NaSnN in P63mc, no. 186, evaluated at temperature T = 600 K / r2SCAN+rVV10 / median speed (heat carriers along the best direction): 2.3 km/s / median lifetime (heat carriers along the best direction): 5.9 ps
rosiaite-type manganese antimonate, evaluated at temperature T = 300 K / r2SCAN+U / median speed (heat carriers along the best direction): 2.7 km/s / median lifetime (heat carriers along the best direction): 12 ps